DFT results

TlNaSe₂ [I-42d, tetragonal] | GGA-PBE | calculated smallest valence-to-conduction band separation at the same k-point 0.72 eV
TiCdCu₂Te₄ [P-42m, tetragonal] | HSE | calculated smallest valence-to-conduction band separation at the same k-point 2.07 eV
ZrNF [P2₁/c, monoclinic] | r²SCANh | calculated smallest valence-to-conduction band separation at the same k-point 3.72 eV | calculated density 5.46 g cm⁻³ | formation energy ΔEcp relative to the most competing phases -99 meV atom⁻¹
BaCsBr₃ [Pnma, orthorhombic] | r²SCAN | calculated smallest valence-to-conduction band separation at the same k-point 5.28 eV